DFT results

r2SCAN+U gives K2NiF4-type CoLaSrO$_{4}$ (I4mm) a highest phonon frequency of 749 cm-1, a highest longitudinal phonon frequency at gamma of 691 cm-1, a mean phonon frequency of 311 cm-1, a Debye temperature of the mean phonon frequency of 597 K, a widest phonon gap of 0 cm-1 and a zero point energy of 57.9 meV/atom.
r2SCAN+U gives CuCo2(PO4)2 (P-1) a highest phonon frequency of 1163 cm-1, a highest longitudinal phonon frequency at gamma of 1149 cm-1, a mean phonon frequency of 467 cm-1, a Debye temperature of the mean phonon frequency of 896 K, a widest phonon gap of 277 cm-1 and a zero point energy of 86.8 meV/atom.
r2SCAN+U predicts that NiCrO$_{4}$·H$_{2}$O (C2/c) has a highest phonon frequency of 3338 cm-1, a highest longitudinal phonon frequency at gamma of 3338 cm-1, a mean phonon frequency of 700 cm-1, a Debye temperature of the mean phonon frequency of 1342 K, a widest phonon gap of 1617 cm-1 and a zero point energy of 130.1 meV/atom.
r2SCAN+rVV10 gives Sr$_{4}$TeSe$_{3}$ (P2/c) a highest phonon frequency of 199 cm-1, a highest longitudinal phonon frequency at gamma of 199 cm-1, a mean phonon frequency of 114 cm-1, a Debye temperature of the mean phonon frequency of 218 K, a widest phonon gap of 0 cm-1 and a zero point energy of 21.1 meV/atom.
DFT (r2SCAN) predicts that scheelite-type yttrium orthovanadate (I4$_{1}$/a) has a highest phonon frequency of 920 cm-1, a highest longitudinal phonon frequency at gamma of 920 cm-1, a mean phonon frequency of 391 cm-1, a Debye temperature of the mean phonon frequency of 750 K, a widest phonon gap of 229 cm-1 and a zero point energy of 72.7 meV/atom.
r2SCAN+U predicts that Co$_{2}$GeO$_{4}$ (cobalt orthogermanate) (R-3m) has a highest phonon frequency of 764 cm-1, a mean phonon frequency of 368 cm-1, a Debye temperature of the mean phonon frequency of 707 K, a widest phonon gap of 137 cm-1, a zero point energy of 68.5 meV/atom and an isochoric specific heat at 298 K of 0.520 J/(g K).
DFT (r2SCAN) predicts that Cd4Al6O12Te (I-43m) has a highest phonon frequency of 896 cm-1, a highest longitudinal phonon frequency at gamma of 889 cm-1, a mean phonon frequency of 403 cm-1, a Debye temperature of the mean phonon frequency of 773 K, a widest phonon gap of 42 cm-1 and a zero point energy of 75.0 meV/atom.
DFT (r2SCAN) predicts that Ho$_{3}$Se$_{4}$O$_{12}$F (P6$_{3}$mc) (remark: has imaginary modes) has a highest phonon frequency of 895 cm-1 and a highest longitudinal phonon frequency at gamma of 895 cm-1.
DFT (r2SCAN) predicts that Co$_{6}$MgP$_{4}$ (P-6m2) has a highest phonon frequency of 462 cm-1, a mean phonon frequency of 274 cm-1, a Debye temperature of the mean phonon frequency of 525 K, a widest phonon gap of 9 cm-1, a zero point energy of 50.9 meV/atom and an isochoric specific heat at 298 K of 0.468 J/(g K).
DFT (r2SCAN) predicts that Zn$_{7}$MgO$_{8}$ (P3m1) has a highest phonon frequency of 606 cm-1, a highest longitudinal phonon frequency at gamma of 604 cm-1, a mean phonon frequency of 329 cm-1, a Debye temperature of the mean phonon frequency of 631 K, a widest phonon gap of 56 cm-1 and a zero point energy of 61.2 meV/atom.
DFT (r2SCAN) predicts that PrP$_{5}$ (praseodymium pentaphosphide) (P2$_{1}$/m) (remark: may be too low, without LO-TO splitting) has a highest phonon frequency of 500 cm-1.
DFT (r2SCAN) predicts that Li$_{4}$P$_{2}$S$_{6}$ (lithium hexathiohypodiphosphate) (P-3m1) has a highest phonon frequency of 612 cm-1, a mean phonon frequency of 270 cm-1, a Debye temperature of the mean phonon frequency of 518 K, a widest phonon gap of 74 cm-1, a zero point energy of 50.3 meV/atom and an isochoric specific heat at 298 K of 0.904 J/(g K).